[r2SCAN] Sr2BiSb2 [Immm] (remark: without LO-TO splitting): top zone-centre optical mode = 139 cm-1
[HSE06] Al5Mo [Amm2] (remark: without LO-TO splitting): top zone-centre optical mode = 357 cm-1
[SevenNet-0 (machine-learned potential)] RhY2 [Fm-3m] (remark: without LO-TO splitting): top zone-centre optical mode = 161 cm-1
[rVV10] VWS3Se [P3m1], +1.5% (0001) biaxial strain (remark: without LO-TO splitting): top zone-centre optical mode = 388 cm-1
[PBEsol] BiAgLi2Br6 [R3], +2% (0001) biaxial strain (remark: without LO-TO splitting): top zone-centre optical mode = 222 cm-1
[MACE-MPA-0 (machine-learned potential)] SnSi2O6 [Ima2] (remark: without LO-TO splitting): top zone-centre optical mode = 1101 cm-1
[PET-MAD-S 1.6 (machine-learned potential)] PtTiBa [P4/nmm] (remark: without LO-TO splitting): top zone-centre optical mode = 264 cm-1
[MACE-MPA-0 (machine-learned potential)] AlZnAgSe3 [Cm] (remark: without LO-TO splitting): top zone-centre optical mode = 365 cm-1
[MACE-MPA-0 (machine-learned potential)] SnSc2O2 [I4/mmm] (remark: without LO-TO splitting): top zone-centre optical mode = 569 cm-1
[HSE06] SrAgZnGe2 [I-4m2] (remark: without LO-TO splitting): top zone-centre optical mode = 231 cm-1
[r2SCAN] AlCuSe2 [R3m] (remark: without LO-TO splitting): top zone-centre optical mode = 430 cm-1
[PBEsol] Li2KP [Pmmn] (remark: without LO-TO splitting): top zone-centre optical mode = 476 cm-1
[r2SCAN+U] Sr3NiTa2O9 [P-3m1] (remark: without LO-TO splitting): top zone-centre optical mode = 878 cm-1
[r2SCAN] SnBaSi3O9 [P-6c2] (remark: without LO-TO splitting): top zone-centre optical mode = 1124 cm-1
[r2SCAN] Pt4CrHf [Pmmm] (remark: not the ground state; doubtful; without LO-TO splitting): top zone-centre optical mode = 203 cm-1
[SOGGA] TaMoNiAl [F-43m] (remark: without LO-TO splitting): top zone-centre optical mode = 307 cm-1